Calculated properties

Task: estimate the r2SCAN result for BaAg5In7 in Imm2.
Answer: plasma frequency 4.60 eV, rms Fermi velocity 8.07 ×10⁵ m/s, resistivity times mean free path 19.8 ×10⁻¹⁶ Ω m², lowest plasma frequency 4.47 eV, highest plasma frequency 4.67 eV and resistivity times mean free path along best axis 18.9 ×10⁻¹⁶ Ω m²

Task: estimate the r2SCAN result for Al3CoZr2 in P63/mmc, No. 194.
Answer: shear modulus 93.5 GPa, Young's modulus 225 GPa, Poisson ratio 0.21, density 5.37 g/cm³, hydrostatic bulk modulus 128 GPa and universal anisotropy index 0.00

Q: What does r2SCAN give for ZnWNbTi in P4mm, No. 99 (remark: metallic, and in good metals electrons carry most of the heat)?
A: The bulk over shear modulus is 3.72, the longitudinal sound speed is 4.75 km/s, the transverse sound speed is 2.11 km/s, the mean sound speed is 2.38 km/s, the Debye temperature is 281 K and the minimum lattice thermal conductivity is 0.78 W/(m K).

Q: What does PBEsol give for Ti13Sc10N27 in C2/m, No. 12?
A: The formation energy is -1.73 eV/atom.

Q: What does r2SCAN+U+rVV10 give for Mn3In2F8 in C2/m?
A: The percent change of axes for 1 percent of volume (a) is 0.81, the percent change of axes for 1 percent of volume (b) is 0.10 and the percent change of axes for 1 percent of volume (c) is 0.07.

Q: What does r2SCAN give for Rb2NaInCl4 in P2/m?
A: The calculated band gap is 3.28 eV.

Task: estimate the r2SCAN+U result for Fe10OF19 in P1, No. 1.
Answer: formation energy -2.48 eV/atom

Task: estimate the PBEsol+DMFT result for AgVO3 in R-3c.
Answer: largest lasting moment of a d shell in the paramagnet 0.065 μB, largest instantaneous moment of a d shell 1.472 μB and mass enhancement of the quasiparticles 1.078

Task: estimate the r2SCAN result for CsCl-type NiMn.
Answer: magnetic moment 2.40 μB/atom

Q: What does r2SCAN give for the (0001) facet of Ga2Zr5C3 in R-3m, No. 166 (terminated by Ga over Zr and C)?
A: The work function is 4.48 eV.

Q: What does PBEsol give for Ag2Pt5Pd in Immm, No. 71 (+1.6% uniaxial deformation along [001])?
A: The lowest optical phonon at the zone centre (negative if imaginary) is 74.03 cm⁻¹.

Q: What does r2SCAN give for Y3NiAlS7 in P63?
A: The rms displacement at 298 K (S, c) is 0.087 Å and the rms displacement at 298 K (S, perpendicular to c) is 0.089 Å.

Q: What does r2SCAN give for Zn2MgS3 in Cmc21, No. 36 (remark: without LO-TO splitting)?
A: The highest zone-center phonon is 353 cm-1.

Task: estimate the r2SCAN+SOC result for VZn2Tl3F9 in P-3m1, No. 164.
Answer: orbital moments (spins along c, V) -0.021 μB and orbital moments (spins along a, V) -0.022 μB

Task: estimate the HSE06 result for OsNa2Rb3O6 in C2/m, No. 12.
Answer: calculated least direct gap 1.29 eV

Q: What does r2SCAN+rVV10 give for WCuCsS4 in P21/m, No. 11?
A: The band centre from the valence band top (filled shells, S 3p) is -2.78 eV.

Task: estimate the r2SCAN shifted to the HSE06 gap result for potassium metasilicate in P21/c, No. 14.
Answer: refractive index at long wavelengths 1.54, electronic permittivity 2.37, refractive index at 589 nm 1.55, birefringence at long wavelengths 0.012, birefringence at 589 nm 0.012 and Abbe number 64
When K2SiO3 (phase not stated) is measured, the refractive index is 1.528 (at 589 nm, greatest principal value, 298 K).

Task: estimate the HSE06 result for La replacing Al in Al42.86O42.86N14.29 glass (remark: this method missed its lab check in oxides; a learned potential made the glass; only 3 of 6 sites gave a value).
Answer: standard deviation over sites of the vertical level above valence band (charge +1 to 0) 0.56 eV

Task: estimate the r2SCAN+U result for GaNiLa2O6 in C2/m, No. 12.
Answer: magnetisation 0.10 T

Q: What does r2SCAN give for stannite-type copper manganese tin sulfide?
A: The energy above hull is 8 meV/atom, the cohesive energy is 3.87 eV/atom, the density is 4.38 g/cm³ and the formation energy with spin-orbit coupling is -0.602 eV/atom.
In experiments on it, the density is 4.343 g/cm³ (tetragonal, X-ray density).

Task: estimate the r2SCAN result for CuWTi2 in P4/mmm, No. 123.
Answer: volume 15.2 Å³/atom

Task: estimate the r2SCAN+rVV10 with HSE06 band edges result for the Se self-interstitial in skippenite (Bi2TeSe2) in R-3m, No. 166 (in the growth environment that most promotes this defect) (remark: further charges may be stable).
Answer: formation energy with Fermi level at valence band top (charge +1) 1.46 eV and formation energy with Fermi level at valence band top (charge 0) 1.51 eV

Q: What does r2SCAN give for TaYC2 in R-3m, No. 166?
A: The shear modulus is 165 GPa, the Young's modulus is 397 GPa, the Poisson ratio is 0.20, the density is 9.27 g/cm³, the hydrostatic bulk modulus is 221 GPa and the universal anisotropy index is 0.06.

Q: What does r2SCAN give for Ru3ScB4 in Cmcm, No. 63?
A: The volume is 10.5 Å³/atom.

Task: estimate the PET-OMat-S (machine-learned potential) result for Ti7Ge in Pm-3, No. 200.
Answer: elastic constant C11 139.4 GPa, elastic constant C12 85.57 GPa and elastic constant C44 -1.74 GPa

Task: estimate the HSE06+SOC result for electron carriers in lithium dihydrogen phosphate in Pna21, No. 33.
Answer: Seebeck coefficient at 600 K (doping 1e+18 per cm³) -507 μV/K, Seebeck coefficient at 600 K (doping 1e+19 per cm³) -311 μV/K and Seebeck coefficient at 600 K (doping 1e+20 per cm³) -134 μV/K

Q: What does r2SCAN with HSE06 band edges give for La replacing Ca in CaGeSiO5 in C2/c, No. 15?
A: The unpaired electrons (charge +1) is 0.00, the unpaired electrons (charge 0) is 1 and the unpaired electrons (charge -1) is 0.00.

Task: estimate the PBEsol result for Sc3RhIr2Ge3 in Amm2.
Answer: calculated band gap 0.00 eV

Q: What does r2SCAN give for yttrium sulfate in R-3c, No. 167?
A: The bulk over shear modulus is 2.65, the longitudinal sound speed is 5.27 km/s, the transverse sound speed is 2.64 km/s, the mean sound speed is 2.96 km/s, the Debye temperature is 342 K and the minimum lattice thermal conductivity is 0.88 W/(m K).

Task: estimate the r2SCAN result for Cu2Eu in Imma, No. 74.
Answer: states at the Fermi level 0.52 per eV per atom

Task: estimate the r2SCAN+rVV10 result for RbPoS3 in P-1, No. 2.
Answer: hole mass (at 8° from the normal to the ac plane) 2.6 m_e, hole mass (at 19° from the normal to the ab plane) 8.5 m_e and hole mass (at 5° from a) 15 m_e

Q: What does r2SCAN give for Ca2NiCuN in P4/mmm?
A: The plasma frequency is 3.21 eV, the rms Fermi velocity is 4.48 ×10⁵ m/s, the resistivity times mean free path is 22.6 ×10⁻¹⁶ Ω m², the lowest plasma frequency is 2.57 eV, the highest plasma frequency is 4.21 eV and the resistivity times mean free path along best axis is 14.6 ×10⁻¹⁶ Ω m².